First-principles data

We ran r²SCAN+rVV10 on AgCaSb (F-43m, No. 216) and found that its distance to the next valence band is 0.00 eV.
We ran r²SCAN on Zn₅Rb₂As₄ (Cmcm, No. 63) and found that its energy above hull is 4 meV/atom, its cohesive energy is 2.29 eV/atom and its density is 5.45 g/cm³.